DFT results

Within DFT-r2SCAN, half-Heusler VCoGe (at T = 600 K) is found to have a cubic forces at classical thermal displacements percent of harmonic of 18, a four phonon percent of heat carrying phonons scattering of 8 and a tunnelling percent of conductivity of 1.
Na3NiIn2O6 (space group C2/m) was studied in r2SCAN+U, where its mean Bader basin volume (Na) equals 7.8 Å³, its mean Bader basin volume (Ni) equals 8.1 Å³, its mean Bader basin volume (In) equals 11.7 Å³ and its mean Bader basin volume (O) equals 13.9 Å³.
cubic Na3SbS4 was studied in DFT-r2SCAN (remark: signs depend on the cell's orientation), where its second-harmonic coefficient (d14) equals 14.8 pm/V.
AgNiF6 (space group P2_1/c) (at T = 300 K) was studied in r2SCAN+U, where its frequency below which heat is carried (50%) equals 62 cm-1 and its frequency below which heat is carried (90%) equals 137 cm-1.
Within r2SCAN with spin–orbit coupling, hole transport in ordered MgSe0.75S0.25 (space group Pmn2_1) is found to have a highest power factor over relaxation time (300 K) of 7.5 ×10¹⁰ W/(m K² s), a highest power factor over relaxation time (600 K) of 17 ×10¹⁰ W/(m K² s) and a highest power factor over relaxation time (900 K) of 25 ×10¹⁰ W/(m K² s).
LaVF5 (space group C2/c) was studied in r2SCAN+U, where its mean field temperature equals 1.4 K, its Curie Weiss temperature equals 1.4 K and its magnon bandwidth equals 0.48 meV.
Hf2NbSi (space group P4/mmm) was studied in DFT-HSE06, where its density of states within about 0.2 eV of the Fermi level equals 0.547 states/eV per atom and its mean Fermi velocity equals 4.355 10⁵ m/s.
P41212 TeO2(101) on P42/mbc SeO2(100) was studied in r2SCAN+rVV10 with HSE06 band edges, where its valence offset (film less substrate) equals 2.31 eV and its conduction offset (film less substrate) equals 1.42 eV.
an AlGaN2(110) [wurtzite (10-10)]/MnF2(100) stack, lattice match 2 was studied in r2SCAN+rVV10, where its work of separation equals 2.20 J/m², its shortest distance across equals 1.73 Å and its interface dipole equals -1.22 eV.
Within DFT-r2SCAN, Ru4Si3 (space group Pnma) is found to have a shear modulus of 115 GPa, a Young's modulus of 300 GPa, a Poisson ratio of 0.30, a density of 9.13 g/cm³, a hydrostatic bulk modulus of 245 GPa and a universal anisotropy index of 0.48.
B3GaAs4 (space group P3m1) was studied in DFT-r2SCAN, where its lowest optical phonon at the zone centre (negative if imaginary) equals 69.22 cm⁻¹.
Within r2SCAN+rVV10 shifted to the HSE06 gap, GaPSe2S2 (space group C2) is found to have a refractive index at long wavelengths of 2.48, an electronic permittivity of 6.16, a refractive index at 589 nm of 2.63, a birefringence at long wavelengths of 0.094, a birefringence at 589 nm of 0.094 and a Abbe number of 13.
The (10-11) surface of Ti2InN (space group P63/mmc) (ending in half a plane of N over In) was studied in DFT-r2SCAN, where its surface energy equals 1.66 J/m2.
Within r2SCAN+U+rVV10, NaNi3O6 (space group C2/m) is found to have an energy above competing phases of 31 meV/atom.
The Mössbauer signal from 121Sb nuclei in Y5Ga2Sb (space group I4/mcm) was studied in DFT-r2SCAN, where its isomer shift against InSb (Sb) equals 1.69 mm/s, its quadrupole coupling (Sb) equals 2.45 mm/s, its field gradient Vzz (Sb) equals -5.60 ×10²¹ V/m² and its field gradient's asymmetry (Sb) equals 0.00.
RbScC2O6 (space group R-3) was studied in DFT-HSE06, where its elastic Debye temperature equals 386.7 K.
Hole transport in Al5Sb3Te3 (space group Pmm2) was studied in HSE06 with spin–orbit coupling, where its highest power factor over relaxation time (300 K) equals 5.5 ×10¹⁰ W/(m K² s), its highest power factor over relaxation time (600 K) equals 11 ×10¹⁰ W/(m K² s) and its highest power factor over relaxation time (900 K) equals 16 ×10¹⁰ W/(m K² s).
Within DFT-r2SCAN, Nb2Cr4Si5 (space group Ibam) is found to have an elastic constant (C11) of 373 GPa, an elastic constant (C12) of 104 GPa, an elastic constant (C13) of 58.3 GPa, an elastic constant (C22) of 357 GPa, an elastic constant (C23) of 61.2 GPa and an elastic constant (C33) of 337 GPa.
Within DFT-PBEsol, LaPd2Sn (space group R-3m) is found to have a density of states within about 0.2 eV of the Fermi level of 0.663 states/eV per atom, a mean Fermi velocity of 5.069 10⁵ m/s, a shear modulus (Hill average) of 31.59 GPa, a Young's modulus (Hill average) of 84.22 GPa, an elastic constant C11 of 158.6 GPa and an elastic constant C12 of 81.63 GPa.
the SiO2(100) [P4_32_12]/Sb2Te3(0001) interface was studied in r2SCAN+rVV10 with HSE06 band edges, where its valence offset (film less substrate) equals -3.59 eV and its conduction offset (film less substrate) equals 3.79 eV.
the TiCoSb(110)/InAs(110) interface was studied in r2SCAN+rVV10 with HSE06 band edges, where its valence offset (film less substrate) equals 0.0731 eV and its conduction offset (film less substrate) equals 1.18 eV.
Within r2SCAN with HSE06 band edges, the Ge_i defect in orthorhombic ZnGeN2 (space group Pna2_1) (remark: further charges may be stable) is found to have a transition level above valence band (0/-1) of 3.14 eV and a transition level below conduction band (0/-1) of 0.11 eV.
CoGeON (space group P4/mmm) was studied in DFT-r2SCAN, where its density equals 6.83 g/cm³.
Sr10(PO4)6S (space group P-3) was studied in DFT-r2SCAN, where its energy above hull equals 0.0 meV/atom, its cohesive energy equals 5.80 eV/atom and its density equals 4.07 g/cm³.
Within DFT-HSE06, PdPt (space group R-3m) (remark: without LO-TO splitting) is found to have a highest zone-center phonon of 212 cm-1.
The H_i defect in frohbergite (FeTe2) was studied in r2SCAN with HSE06 band edges, where its transition level above valence band (+1/-1) equals 0.82 eV and its transition level below conduction band (+1/-1) equals 0.27 eV.
Within DFT-r2SCAN, Cu3ScTe3 (space group R-3) is found to have a nearest neighbours (Cu–Te) of 2.58 Å and a nearest neighbours (Sc–Te) of 2.91 Å.
Within DFT-r2SCAN, Y7Ir2Bi2 (space group Imm2) is found to have a calculated band gap with spin-orbit coupling of 0.00 eV.
ordered TaPdGe0.5Si0.5 (space group Pmc2_1) was studied in PET-OMat-S (machine-learned potential), where its shear modulus (Hill average) equals 66.93 GPa, its Young's modulus (Hill average) equals 179.5 GPa, its Poisson's ratio (Hill average) equals 0.341, its longitudinal speed of sound in a polycrystal equals 4.814 km/s, its transverse speed of sound in a polycrystal equals 2.365 km/s and its elastic Debye temperature equals 316.3 K.
Within rVV10, NbAlN2 (space group P3m1) is found to have a volume of 12.4 Å³/atom.
Within DFT-r2SCAN, Li3SrCuN2 (space group I4_1md) is found to have an electrons per atom (filled shells, Cu 3d) of 9.6, a band centre from the valence band top (filled shells, Cu 3d) of -2.84 eV, an electrons per atom (filled shells, N 2p) of 4.8 and a band centre from the valence band top (filled shells, N 2p) of -2.03 eV.
full-Heusler Fe2NbAl was studied in DFT-r2SCAN, where its electron effective mass equals 0.42 m_e.